r2SCAN+rVV10 gives the (100) facet of Ag2HgSnTe3S (P1) a surface energy of 0.38 J/m².

HSE06 + spin-orbit coupling predicts that HgZnSe2 (P-4m2) has a undoped conductivity over relaxation time (900 K) of 0.031 ×10¹⁸ per Ω m s.

r2SCAN+rVV10 gives SrErCuTe3 (Cmcm) a band centre from the valence band top (filled shells, Te 5p) of -2.76 eV.

r²SCAN gives tetragonal spinel LiZnNbO4 (P4322) (at 300 K) a frequency below which heat is carried in 100 nm grains (50%) of 63 cm-1 and a frequency below which heat is carried in 100 nm grains (90%) of 134 cm-1.

DD-RSH-CAM with spin-orbit coupling predicts that double perovskite NaLa2TaO6 has a computed band gap of 6.97 eV.

HSE gives BaCa2Mg (Fm-3m) (remark: without LO-TO splitting) a top optical phonon of 144 cm⁻¹.

HSE12 predicts that Ag2SO3 (P21/c) has a computed band gap of 4.21 eV. As measured, it has an optical gap of 3.31 eV (powder, UV-vis diffuse reflectance).

GAM predicts that Co5Ge3 (Cmmm) (+1.2% biaxial strain in the (010) plane) has a density of states within about 0.2 eV of the Fermi level of 0.817 states/eV per atom, a spin polarisation near the Fermi level of -36.62 % and a largest spin moment on one atom of 1.119 μB.

r²SCAN predicts that Ti2AlN (P63/mmc) has an energy of formation of -1.29 eV per atom.

r2SCAN+rVV10 gives the (010) facet of RbTbCdTe3 (Cmcm) a surface energy of 0.29 J/m².

r²SCAN gives BeV3N4 (P63mc) a volume of 8.3 Å³ per atom.

HSE predicts that LiSbO2 (C2/c) has a computed band gap of 3.82 eV.

HSE06+D3 gives Te2O5 (P21) a net moment of 0.00 μB per atom.

r²SCAN gives LaZn2PN4 (I-42m) a field gradient Vzz (La) of 10.6 ×10²¹ V/m², a field gradient's asymmetry (La) of 0.00, a quadrupole coupling size (La) of 52.8 MHz, a highest NQR line (La) of 11.3 MHz, a field gradient Vzz (Zn) of 8.29 ×10²¹ V/m² and a field gradient's asymmetry (Zn) of 0.00.

r²SCAN predicts that Ta2CrFe (Cmcm) has a field gradient Vzz (Ta) of 3.89 ×10²¹ V/m², a field gradient's asymmetry (Ta) of 0.93, a quadrupole coupling size (Ta) of 298 MHz, a highest NQR line (Ta) of 57.8 MHz, a field gradient Vzz (Cr) of 4.12 ×10²¹ V/m² and a field gradient's asymmetry (Cr) of 0.45.

r2SCAN + spin-orbit coupling predicts that gamma-ZrNiH3 (remark: The undoped crystal's own electrons and holes change the coefficient by 10 μV/K or more up to 10²¹ per cm³ at 300 K, up to 10²¹ at 600 K and up to 10²¹ at 900 K, and the second set's often at heavier doping and lower temperature too. Those values hang on the overlap, and on giving electrons and holes the same relaxation time. r2SCAN can close a real gap) has a undoped conductivity over relaxation time (300 K) of 320 ×10¹⁸ per Ω m s, a undoped conductivity over relaxation time (600 K) of 320 ×10¹⁸ per Ω m s and a undoped conductivity over relaxation time (900 K) of 320 ×10¹⁸ per Ω m s.

r2SCAN+DMFT at 600 K with a fixed double counting, paramagnetic predicts that FePd2Pt (P4/mmm) (double counting: fixed, kelvin: 600) has a paramagnet's gap by DMFT of 0.0 eV, a paramagnet's largest lasting local moment along one axis by DMFT of 2.95 μB and a largest instantaneous local moment along one axis by DMFT of 3.08 μB.

HSE gives n-type carriers in PrAsS (Pnma) a highest power factor over relaxation time (300 K) of 12 ×10¹⁰ W/(m K² s), a highest power factor over relaxation time (600 K) of 25 ×10¹⁰ W/(m K² s) and a highest power factor over relaxation time (900 K) of 49 ×10¹⁰ W/(m K² s).

r²SCAN predicts that KLi2AsO4 (I-42m) has a nearest neighbours (As–O) of 1.70 Å, a nearest neighbours (Li–O) of 2.08 Å and a nearest neighbours (K–O) of 2.57 Å.

r²SCAN predicts that CrNi2Rh (P4/mmm) has an absorption of a small sphere in water (400 to 700 nm) of 8.1 μm²/μm³ and an absorption of a small sphere in water (700 to 1350 nm) of 3.6 μm²/μm³.

r²SCAN gives Zr3IrS (Cmcm) a states at Fermi level with spin-orbit coupling of 0.40 per eV per atom and a cohesive energy with spin-orbit coupling of 6.41 eV/atom.

HSE predicts that BaZr(AsO4)2 (P-3) has a computed band gap of 6.07 eV.

HSE06 + spin-orbit coupling gives valence-band holes in Sc4C3 (I-43d) a Seebeck coefficient at 300 K (doping 1e+18 per cm³) of 410 μV/K, a Seebeck coefficient at 300 K (doping 1e+19 per cm³) of 219 μV/K and a Seebeck coefficient at 300 K (doping 1e+20 per cm³) of 72 μV/K.

r²SCAN predicts that CaCuP2O7 (P-1) has a bulk over shear modulus of 2.03, a longitudinal sound speed of 6.31 km/s, a transverse sound speed of 3.44 km/s, a mean sound speed of 3.84 km/s, a Debye temperature of 504 K and a minimum lattice thermal conductivity of 1.4 W/(m K).

HSE predicts that C7H6N4NiS2 (P21/c) has a computed layer band gap of 3.08 eV.

HSEsol+SOC predicts that ilmenite-type CaSnO3 has a computed smallest direct gap of 5.231 eV.

r2SCAN+rVV10 gives C3H7O8Yb (P-1) an energy above hull of 82 meV/atom, a cohesive energy of 4.74 eV/atom, a density of 3.15 g/cm³ and a formation energy with spin-orbit coupling of -1.352 eV/atom.

r2SCAN+D3(BJ) gives Ti2IClBr4 (Pm) (remark: without LO-TO splitting) a top optical phonon of 358 cm⁻¹.

r²SCAN predicts that LiAuS (Fddd) has an energy of formation of -0.83 eV per atom.

r2SCAN+rVV10 predicts that the (100) facet of NbO2 (P21/c) has a surface ionization energy of 4.87 eV.

r2SCAN+rVV10 predicts that SrCaMgSbAs (Cmc21) has a bulk over shear modulus of 1.42, a longitudinal sound speed of 4.56 km/s, a transverse sound speed of 2.75 km/s, a mean sound speed of 3.04 km/s, a Debye temperature of 296 K and a minimum lattice thermal conductivity of 0.60 W/(m K).

r²SCAN predicts that Ti6MnTe2 (P-62m) has a unscreened plasma energy of free electrons of 2.24 eV, a least unscreened plasma energy over polarisations of 1.55 eV, a lowest plasmon of 18.00 eV, a plasmonic quality −ε1/ε2 at 633 nm of 0.05, a sunlight absorbed by an opaque piece of 43 % and a daylight through a 10 nm film of 23 %.